{"compound": "Ag2PbMnF8", "space_group": "P2/m", "method": "r²SCAN+U", "ΔH_f [eV per atom]": -2.10}
{"compound": "InP", "system": "+3.6% shear deformation between [001] and [110]", "method": "MACE-MPA-0 (machine-learned potential)", "lowest ω_opt(Γ) (< 0 if imaginary) [cm^-1]": 277.7}
{"compound": "Ba2BiSbS5", "space_group": "Cmc21", "method": "r²SCAN+rVV10", "average volume per atom [Å^3/atom]": 27.9}
{"compound": "SrPdAs2", "space_group": "Cmcm", "method": "r2SCAN", "V_zz(Sr) [×10²¹ V/m²]": 1.14, "Sr-site field-gradient asymmetry parameter": 0.73, "magnitude of the Sr quadrupole coupling constant [MHz]": 8.40, "frequency of the uppermost Sr NQR line [MHz]": 1.34}
{"compound": "SnGeSi2", "space_group": "I-42d", "method": "DD-r²SCANH with spin-orbit coupling", "DD-r2SCANH minimum direct gap minus fundamental gap [eV]": 0.16}
{"compound": "La2YIn3", "space_group": "P4/mmm", "method": "r2SCAN", "mean Bader basin volume V_Bader of La [Å³]": 26.4, "mean Bader basin volume V_Bader of Y [Å³]": 18.6, "mean Bader basin volume V_Bader of In [Å³]": 35.1}
{"compound": "LiSrLa3MnO8", "space_group": "Amm2", "method": "r²SCAN+U", "ΔH_f [eV per atom]": -3.20}
{"compound": "NiAs-type MnSe", "method": "r²SCAN shifted to the HSE06 gap", "calculated E_onset − E_g [eV]": 0.58, "photon energy at which the direct absorption coefficient reaches 10 μm⁻¹ [eV]": 2.82, "direct absorption coefficient at 589 nm [per μm]": 0.00, "ideal solar conversion efficiency of a 0.5 micron thick PV cell without phonon-assisted absorption [%]": 6.7}
{"compound": "Sr2MnAs2", "space_group": "Ibam", "method": "r²SCAN+rVV10 shifted to the HSE06 gap", "n_∞": 2.90, "ε_inf": 8.42, "real refractive index (589 nm)": 3.83, "Δn (long-wavelength limit)": 0.157, "birefringence at 589 nm": 0.341, "photon energy at which the direct absorption coefficient reaches 1 μm⁻¹ [eV]": 1.88}
{"compound": "C15b YMgNi4", "system": "(111) surface plane, outermost layer a half layer of Mg, subsurface Ni and, on the other side, outermost layer a half layer of Mg, subsurface 3 Ni", "method": "r2SCAN", "average surface formation energy [J/m^2]": 1.84, "mean tensile surface stress τ (in-plane average) [N/m]": 1.5}
{"compound": "Ti2Ta6W", "space_group": "P-3m1", "method": "r2SCAN", "interband part of Im ε(ω) at a photon energy of 0.5 eV": 148, "interband part of Im ε(ω) at a photon energy of 0.75 eV": 93, "interband part of Im ε(ω) at a photon energy of 1 eV": 42, "interband part of Im ε(ω) at a photon energy of 1.25 eV": 22, "interband part of Im ε(ω) at a photon energy of 1.5 eV": 15, "interband part of Im ε(ω) at a photon energy of 2 eV": 11}
{"compound": "CaMn2ZrO6", "space_group": "R3", "method": "r²SCAN+U", "average volume per atom [Å^3/atom]": 11.6}